r2SCAN run on AuPt4 in Immm finished: energy above hull (E_hull) = 44 meV atom⁻¹, cohesive energy = 5.19 eV per atom, density of states at the Fermi level = 1.48 per eV per atom, γ_bare = 17.45 mJ/(mol K²), density = 20.68 g/cm^3
r2SCAN+rVV10 run on InTmBa2Se5 in Cmc2_1 finished: Cv (T = 50 K) = 104.4 J/(mol K), Cv (T = 100 K) = 174.6 J/(mol K), Cv (T = 200 K) = 209.7 J/(mol K), Cv (T = 298 K) = 217.8 J/(mol K), Cv (T = 600 K) = 222.3 J/(mol K), Cv (T = 1000 K) = 224.1 J/(mol K)